chromium(II) diphosphate (C2/m)
functional: GGA-PBEsol
conventional cell volume: 257.9 Å³
number of formula units Z: 2